First-principles data

Ni3B in Cmcm was studied in r2SCAN, where its vibrational entropy at 50 K equals 4.8 J/(mol K), its vibrational entropy at 100 K equals 22.4 J/(mol K), its vibrational entropy at 200 K equals 62.0 J/(mol K), its vibrational entropy at 298 K equals 93.2 J/(mol K), its vibrational entropy at 600 K equals 156.4 J/(mol K) and its vibrational entropy at 1000 K equals 206.0 J/(mol K). In the lab, Ni3B (orthorhombic, Pnma) shows a standard entropy of 87.9 J/(mol K) (298 K). TlHPO₃ in P2₁/c, no. 14 was studied in r2SCAN, where its constant-volume heat capacity at 50 K equals 37.2 J/(mol K), its constant-volume heat capacity at 100 K equals 56.4 J/(mol K), its constant-volume heat capacity at 200 K equals 79.2 J/(mol K), its constant-volume heat capacity at 298 K equals 94.2 J/(mol K), its constant-volume heat capacity at 600 K equals 121.8 J/(mol K) and its constant-volume heat capacity at 1000 K equals 135.6 J/(mol K). Y₂Ni₄RhGe₃ in P4̄m2, no. 115 was studied in r2SCAN, where its energy above the ground-state hull equals 70 meV per atom, its E_coh per atom equals 5.02 eV atom⁻¹, its Fermi-level density of states equals 0.79 per eV per atom, its band-structure Sommerfeld coefficient γ_band equals 18.7 mJ/(mol K²) and its mass density equals 7.75 g/cc. Within r2SCAN, Cu₂O(SeO₃) in P2₁/c, no. 14 is found to have a vibrational entropy at 50 K of 11.9 J/(mol K), a vibrational entropy at 100 K of 40.6 J/(mol K), a vibrational entropy at 200 K of 98.7 J/(mol K), a vibrational entropy at 298 K of 147.0 J/(mol K), a vibrational entropy at 600 K of 252.0 J/(mol K) and a vibrational entropy at 1000 K of 337.4 J/(mol K). YPt₂CuSi₂ in P3̄m1, no. 164 was studied in r2SCAN, where its energy above the ground-state hull equals 81 meV per atom, its E_coh per atom equals 5.68 eV atom⁻¹, its Fermi-level density of states equals 0.46 per eV per atom, its band-structure Sommerfeld coefficient γ_band equals 6.42 mJ/(mol K²), its mass density equals 10.01 g/cc and its ΔEf with SOC equals -0.881 eV atom⁻¹. Sc₈MnZn₂ in C2/m, no. 12 was studied in r2SCAN, where its energy above the ground-state hull equals 61 meV per atom, its E_coh per atom equals 3.61 eV atom⁻¹, its Fermi-level density of states equals 0.64 per eV per atom, its band-structure Sommerfeld coefficient γ_band equals 16.6 mJ/(mol K²) and its mass density equals 3.84 g/cc. La3Cu4As4O2 in I4/mmm was studied in r2SCAN, where its energy above the ground-state hull equals 0.0 meV per atom, its E_coh per atom equals 4.94 eV atom⁻¹, its Fermi-level density of states equals 0.23 per eV per atom, its band-structure Sommerfeld coefficient γ_band equals 7.2 mJ/(mol K²) and its mass density equals 7.05 g/cc. Within r2SCAN, Ba₃Lu₄O₉ in R32, no. 155 is found to have a constant-volume heat capacity at 50 K of 98 J/(mol K), a constant-volume heat capacity at 100 K of 195 J/(mol K), a constant-volume heat capacity at 200 K of 296 J/(mol K), a constant-volume heat capacity at 298 K of 341 J/(mol K), a constant-volume heat capacity at 600 K of 382 J/(mol K) and a constant-volume heat capacity at 1000 K of 392 J/(mol K). Within PBEsol+DMFT, RuNi₅Sn₂ in I4/mmm, no. 139 is found to have a Sommerfeld coefficient of 52.080 mJ/(mol K²). CrCl6 in P-31m (on the lattice of MoCl6) was studied in PBEsol+DMFT, where its Sommerfeld coefficient equals 33.607 mJ/(mol K²). Y₄Au₃Al in Pmm2, no. 25 was studied in r2SCAN, where its energy above the ground-state hull equals 25 meV per atom, its E_coh per atom equals 4.61 eV atom⁻¹, its Fermi-level density of states equals 0.73 per eV per atom, its band-structure Sommerfeld coefficient γ_band equals 13.68 mJ/(mol K²), its mass density equals 8.39 g/cc and its ΔEf with SOC equals -0.850 eV atom⁻¹. Li₃Mn₂Cl₈ in C2/m, no. 12 was studied in r2SCAN+U, where its energy above the ground-state hull equals 43 meV per atom, its Fermi-level density of states equals 0.43 per eV per atom, its band-structure Sommerfeld coefficient γ_band equals 13.0 mJ/(mol K²) and its mass density equals 2.55 g/cc.